Simulation summary

We ran r2SCAN+U on ZnNiFe₄O₈ (space group R3m) and found that its vibrational entropy S_vib at T = 50 K is 8 J/(mol K), its vibrational entropy S_vib at T = 100 K is 48 J/(mol K), its vibrational entropy S_vib at T = 200 K is 151 J/(mol K), its vibrational entropy S_vib at T = 298 K is 248 J/(mol K), its vibrational entropy S_vib at T = 600 K is 459 J/(mol K) and its vibrational entropy S_vib at T = 1000 K is 629 J/(mol K).
When Hf₂Se₃S (space group P3̄m1) is calculated with r2SCAN+rVV10, the vibrational entropy S_vib at T = 50 K is 28.2 J/(mol K), the vibrational entropy S_vib at T = 100 K is 78.6 J/(mol K), the vibrational entropy S_vib at T = 200 K is 160.2 J/(mol K), the vibrational entropy S_vib at T = 298 K is 214.8 J/(mol K), the vibrational entropy S_vib at T = 600 K is 316.2 J/(mol K) and the vibrational entropy S_vib at T = 1000 K is 391.8 J/(mol K).
When AgBiCu₂F₈ (space group I422) is calculated with DFT-r2SCAN, the vibrational entropy S_vib at T = 50 K is 42 J/(mol K), the vibrational entropy S_vib at T = 100 K is 119 J/(mol K), the vibrational entropy S_vib at T = 200 K is 253 J/(mol K), the vibrational entropy S_vib at T = 298 K is 353 J/(mol K), the vibrational entropy S_vib at T = 600 K is 548 J/(mol K) and the vibrational entropy S_vib at T = 1000 K is 698 J/(mol K).
When C2H7NS (space group Cc) is calculated with r2SCAN+rVV10, the vibrational entropy S_vib at T = 100 K is 43 J/(mol K), the vibrational entropy S_vib at T = 200 K is 84 J/(mol K), the vibrational entropy S_vib at T = 298 K is 114 J/(mol K), the vibrational entropy S_vib at T = 600 K is 198 J/(mol K) and the vibrational entropy S_vib at T = 1000 K is 288 J/(mol K).
When PtSe₄ (space group P2₁/c) is calculated with r2SCAN+rVV10, the vibrational entropy S_vib at T = 50 K is 23.0 J/(mol K), the vibrational entropy S_vib at T = 100 K is 66.5 J/(mol K), the vibrational entropy S_vib at T = 200 K is 136.0 J/(mol K), the vibrational entropy S_vib at T = 298 K is 182.0 J/(mol K), the vibrational entropy S_vib at T = 600 K is 266.5 J/(mol K) and the vibrational entropy S_vib at T = 1000 K is 330.0 J/(mol K).
When CaPbMnCl6 (space group P-31c) is calculated with r2SCAN+U+rVV10, the vibrational entropy S_vib at T = 50 K is 57.6 J/(mol K), the vibrational entropy S_vib at T = 100 K is 142.2 J/(mol K), the vibrational entropy S_vib at T = 200 K is 269.1 J/(mol K), the vibrational entropy S_vib at T = 298 K is 352.8 J/(mol K), the vibrational entropy S_vib at T = 600 K is 505.8 J/(mol K) and the vibrational entropy S_vib at T = 1000 K is 619.2 J/(mol K).
We ran DFT-r2SCAN on MgTi2O5 (space group Cmcm) and found that its vibrational entropy S_vib at T = 50 K is 8.8 J/(mol K), its vibrational entropy S_vib at T = 100 K is 32.0 J/(mol K), its vibrational entropy S_vib at T = 200 K is 89.6 J/(mol K), its vibrational entropy S_vib at T = 298 K is 140.8 J/(mol K), its vibrational entropy S_vib at T = 600 K is 256.8 J/(mol K) and its vibrational entropy S_vib at T = 1000 K is 352.8 J/(mol K). In experiments on it, the standard entropy is 30.4 cal/(mol K) (Ti3O5 type, 298 K).
When perovskite-type YRh₃B (space group Pm3̄m) is calculated with DFT-r2SCAN, the vibrational entropy S_vib at T = 50 K is 11.5 J/(mol K), the vibrational entropy S_vib at T = 100 K is 46.0 J/(mol K), the vibrational entropy S_vib at T = 200 K is 104.5 J/(mol K), the vibrational entropy S_vib at T = 298 K is 146.0 J/(mol K), the vibrational entropy S_vib at T = 600 K is 227.0 J/(mol K) and the vibrational entropy S_vib at T = 1000 K is 289.0 J/(mol K).
When NH₄ZnBP₂O₈ (space group P1̄) is calculated with DFT-r2SCAN, the vibrational entropy S_vib at T = 50 K is 17 J/(mol K), the vibrational entropy S_vib at T = 100 K is 58 J/(mol K), the vibrational entropy S_vib at T = 200 K is 143 J/(mol K), the vibrational entropy S_vib at T = 298 K is 221 J/(mol K), the vibrational entropy S_vib at T = 600 K is 408 J/(mol K) and the vibrational entropy S_vib at T = 1000 K is 581 J/(mol K).
We ran r2SCAN+rVV10 on CsNdTe₂ (space group R3̄m) and found that its vibrational entropy S_vib at T = 50 K is 43.2 J/(mol K), its vibrational entropy S_vib at T = 100 K is 96.4 J/(mol K), its vibrational entropy S_vib at T = 200 K is 160.8 J/(mol K), its vibrational entropy S_vib at T = 298 K is 199.6 J/(mol K), its vibrational entropy S_vib at T = 600 K is 268.8 J/(mol K) and its vibrational entropy S_vib at T = 1000 K is 319.6 J/(mol K).
We ran DFT-r2SCAN on antiperovskite Ce₃AlC and found that its vibrational entropy S_vib at T = 50 K is 30.0 J/(mol K), its vibrational entropy S_vib at T = 100 K is 78.0 J/(mol K), its vibrational entropy S_vib at T = 200 K is 147.0 J/(mol K), its vibrational entropy S_vib at T = 298 K is 193.0 J/(mol K), its vibrational entropy S_vib at T = 600 K is 277.5 J/(mol K) and its vibrational entropy S_vib at T = 1000 K is 340.5 J/(mol K).
When CdGa₂SnAs₄ (space group I4̄2m) is calculated with r2SCAN+rVV10, the vibrational entropy S_vib at T = 50 K is 40.0 J/(mol K), the vibrational entropy S_vib at T = 100 K is 106.4 J/(mol K), the vibrational entropy S_vib at T = 200 K is 213.6 J/(mol K), the vibrational entropy S_vib at T = 298 K is 287.2 J/(mol K), the vibrational entropy S_vib at T = 600 K is 421.6 J/(mol K) and the vibrational entropy S_vib at T = 1000 K is 523.2 J/(mol K).
When PbTi₂O₅ (space group Pmmn) is calculated with DFT-r2SCAN, the vibrational entropy S_vib at T = 50 K is 20.0 J/(mol K), the vibrational entropy S_vib at T = 100 K is 54.4 J/(mol K), the vibrational entropy S_vib at T = 200 K is 122.4 J/(mol K), the vibrational entropy S_vib at T = 298 K is 177.6 J/(mol K), the vibrational entropy S_vib at T = 600 K is 297.6 J/(mol K) and the vibrational entropy S_vib at T = 1000 K is 394.4 J/(mol K).
When AgIrAsO₆ (space group P3̄1c) is calculated with DFT-r2SCAN, the vibrational entropy S_vib at T = 50 K is 16.2 J/(mol K), the vibrational entropy S_vib at T = 100 K is 50.4 J/(mol K), the vibrational entropy S_vib at T = 200 K is 118.8 J/(mol K), the vibrational entropy S_vib at T = 298 K is 180.0 J/(mol K), the vibrational entropy S_vib at T = 600 K is 313.2 J/(mol K) and the vibrational entropy S_vib at T = 1000 K is 422.1 J/(mol K).
When CuGaTeS (space group Cc) is calculated with DFT-r2SCAN, the vibrational entropy S_vib at T = 50 K is 18.0 J/(mol K), the vibrational entropy S_vib at T = 100 K is 51.2 J/(mol K), the vibrational entropy S_vib at T = 200 K is 103.6 J/(mol K), the vibrational entropy S_vib at T = 298 K is 139.6 J/(mol K), the vibrational entropy S_vib at T = 600 K is 206.8 J/(mol K) and the vibrational entropy S_vib at T = 1000 K is 257.2 J/(mol K).
We ran r2SCAN+U on BaCo2Sn2O7 (space group C2/m) and found that its vibrational entropy S_vib at T = 50 K is 16 J/(mol K), its vibrational entropy S_vib at T = 100 K is 66 J/(mol K), its vibrational entropy S_vib at T = 200 K is 175 J/(mol K), its vibrational entropy S_vib at T = 298 K is 264 J/(mol K), its vibrational entropy S_vib at T = 600 K is 450 J/(mol K) and its vibrational entropy S_vib at T = 1000 K is 598 J/(mol K).
When AuPS₂ (space group Pm) is calculated with r2SCAN+rVV10, the vibrational entropy S_vib at T = 50 K is 22.0 J/(mol K), the vibrational entropy S_vib at T = 100 K is 48.4 J/(mol K), the vibrational entropy S_vib at T = 200 K is 92.0 J/(mol K), the vibrational entropy S_vib at T = 298 K is 124.4 J/(mol K), the vibrational entropy S_vib at T = 600 K is 188.8 J/(mol K) and the vibrational entropy S_vib at T = 1000 K is 238.4 J/(mol K).
We ran DFT-r2SCAN on RbCr3S3 (space group P63/m) and found that its vibrational entropy S_vib at T = 50 K is 25.2 J/(mol K), its vibrational entropy S_vib at T = 100 K is 71.4 J/(mol K), its vibrational entropy S_vib at T = 200 K is 155.4 J/(mol K), its vibrational entropy S_vib at T = 298 K is 216.3 J/(mol K), its vibrational entropy S_vib at T = 600 K is 332.5 J/(mol K) and its vibrational entropy S_vib at T = 1000 K is 420.7 J/(mol K).
When Ca₂TeF₂ (space group I4/mmm) is calculated with DFT-r2SCAN, the vibrational entropy S_vib at T = 50 K is 14.5 J/(mol K), the vibrational entropy S_vib at T = 100 K is 47.5 J/(mol K), the vibrational entropy S_vib at T = 200 K is 108.0 J/(mol K), the vibrational entropy S_vib at T = 298 K is 152.0 J/(mol K), the vibrational entropy S_vib at T = 600 K is 235.0 J/(mol K) and the vibrational entropy S_vib at T = 1000 K is 298.0 J/(mol K).
We ran DFT-r2SCAN on Ba₂LaNbO₆ (space group R3̄) and found that its vibrational entropy S_vib at T = 50 K is 37 J/(mol K), its vibrational entropy S_vib at T = 100 K is 100 J/(mol K), its vibrational entropy S_vib at T = 200 K is 207 J/(mol K), its vibrational entropy S_vib at T = 298 K is 286 J/(mol K), its vibrational entropy S_vib at T = 600 K is 445 J/(mol K) and its vibrational entropy S_vib at T = 1000 K is 569 J/(mol K).
We ran DFT-r2SCAN on LiSr₃OsO₆ (space group R3̄c) and found that its vibrational entropy S_vib at T = 50 K is 16 J/(mol K), its vibrational entropy S_vib at T = 100 K is 67 J/(mol K), its vibrational entropy S_vib at T = 200 K is 172 J/(mol K), its vibrational entropy S_vib at T = 298 K is 255 J/(mol K), its vibrational entropy S_vib at T = 600 K is 427 J/(mol K) and its vibrational entropy S_vib at T = 1000 K is 563 J/(mol K).
We ran DFT-r2SCAN on Cu₄HfS₄ (space group I4̄2m) and found that its vibrational entropy S_vib at T = 50 K is 38.7 J/(mol K), its vibrational entropy S_vib at T = 100 K is 111.6 J/(mol K), its vibrational entropy S_vib at T = 200 K is 226.8 J/(mol K), its vibrational entropy S_vib at T = 298 K is 306.9 J/(mol K), its vibrational entropy S_vib at T = 600 K is 456.3 J/(mol K) and its vibrational entropy S_vib at T = 1000 K is 569.7 J/(mol K).
When TiSnNbO₆ (space group P3̄1c) is calculated with r2SCAN+U, the vibrational entropy S_vib at T = 50 K is 7.2 J/(mol K), the vibrational entropy S_vib at T = 100 K is 33.3 J/(mol K), the vibrational entropy S_vib at T = 200 K is 99.9 J/(mol K), the vibrational entropy S_vib at T = 298 K is 162.0 J/(mol K), the vibrational entropy S_vib at T = 600 K is 297.9 J/(mol K) and the vibrational entropy S_vib at T = 1000 K is 407.7 J/(mol K).
We ran DFT-r2SCAN on Ca2Zr7O16 (space group R-3) and found that its vibrational entropy S_vib at T = 50 K is 18 J/(mol K), its vibrational entropy S_vib at T = 100 K is 95 J/(mol K), its vibrational entropy S_vib at T = 200 K is 288 J/(mol K), its vibrational entropy S_vib at T = 298 K is 460 J/(mol K), its vibrational entropy S_vib at T = 600 K is 838 J/(mol K) and its vibrational entropy S_vib at T = 1000 K is 1140 J/(mol K).
When MgZnPtO₄ (space group Imma) is calculated with DFT-r2SCAN, the vibrational entropy S_vib at T = 50 K is 6.3 J/(mol K), the vibrational entropy S_vib at T = 100 K is 25.9 J/(mol K), the vibrational entropy S_vib at T = 200 K is 74.2 J/(mol K), the vibrational entropy S_vib at T = 298 K is 119.0 J/(mol K), the vibrational entropy S_vib at T = 600 K is 221.9 J/(mol K) and the vibrational entropy S_vib at T = 1000 K is 306.6 J/(mol K).
When Zr3Ge (space group P42/n) is calculated with DFT-r2SCAN, the vibrational entropy S_vib at T = 50 K is 12.0 J/(mol K), the vibrational entropy S_vib at T = 100 K is 45.6 J/(mol K), the vibrational entropy S_vib at T = 200 K is 100.8 J/(mol K), the vibrational entropy S_vib at T = 298 K is 138.0 J/(mol K), the vibrational entropy S_vib at T = 600 K is 206.0 J/(mol K) and the vibrational entropy S_vib at T = 1000 K is 256.4 J/(mol K).
We ran DFT-r2SCAN on Cu₂GaF₆ (space group Pnnm) and found that its vibrational entropy S_vib at T = 50 K is 23.4 J/(mol K), its vibrational entropy S_vib at T = 100 K is 73.8 J/(mol K), its vibrational entropy S_vib at T = 200 K is 168.3 J/(mol K), its vibrational entropy S_vib at T = 298 K is 241.2 J/(mol K), its vibrational entropy S_vib at T = 600 K is 386.1 J/(mol K) and its vibrational entropy S_vib at T = 1000 K is 497.7 J/(mol K).
We ran DFT-r2SCAN on NiHf₂S₄ (space group Cm) and found that its vibrational entropy S_vib at T = 50 K is 18.2 J/(mol K), its vibrational entropy S_vib at T = 100 K is 60.2 J/(mol K), its vibrational entropy S_vib at T = 200 K is 140.0 J/(mol K), its vibrational entropy S_vib at T = 298 K is 199.5 J/(mol K), its vibrational entropy S_vib at T = 600 K is 315.0 J/(mol K) and its vibrational entropy S_vib at T = 1000 K is 402.5 J/(mol K).
When rock-salt GdTe is calculated with r2SCAN+rVV10, the vibrational entropy S_vib at T = 50 K is 17.8 J/(mol K), the vibrational entropy S_vib at T = 100 K is 41.8 J/(mol K), the vibrational entropy S_vib at T = 200 K is 73.0 J/(mol K), the vibrational entropy S_vib at T = 298 K is 92.2 J/(mol K), the vibrational entropy S_vib at T = 600 K is 126.6 J/(mol K) and the vibrational entropy S_vib at T = 1000 K is 152.0 J/(mol K).
We ran r2SCAN+rVV10 on CdBeTe₂ (space group Cm) and found that its vibrational entropy S_vib at T = 50 K is 26.8 J/(mol K), its vibrational entropy S_vib at T = 100 K is 62.4 J/(mol K), its vibrational entropy S_vib at T = 200 K is 113.2 J/(mol K), its vibrational entropy S_vib at T = 298 K is 148.4 J/(mol K), its vibrational entropy S_vib at T = 600 K is 214.4 J/(mol K) and its vibrational entropy S_vib at T = 1000 K is 264.8 J/(mol K).
When Na2HPO3 (space group P21/c) is calculated with DFT-r2SCAN, the vibrational entropy S_vib at T = 50 K is 9.8 J/(mol K), the vibrational entropy S_vib at T = 100 K is 38.5 J/(mol K), the vibrational entropy S_vib at T = 200 K is 93.1 J/(mol K), the vibrational entropy S_vib at T = 298 K is 135.8 J/(mol K), the vibrational entropy S_vib at T = 600 K is 227.5 J/(mol K) and the vibrational entropy S_vib at T = 1000 K is 306.6 J/(mol K).
When Zr₂Co₂In (space group P4/mbm) is calculated with DFT-r2SCAN, the vibrational entropy S_vib at T = 50 K is 14.0 J/(mol K), the vibrational entropy S_vib at T = 100 K is 55.5 J/(mol K), the vibrational entropy S_vib at T = 200 K is 124.5 J/(mol K), the vibrational entropy S_vib at T = 298 K is 170.5 J/(mol K), the vibrational entropy S_vib at T = 600 K is 255.5 J/(mol K) and the vibrational entropy S_vib at T = 1000 K is 318.5 J/(mol K).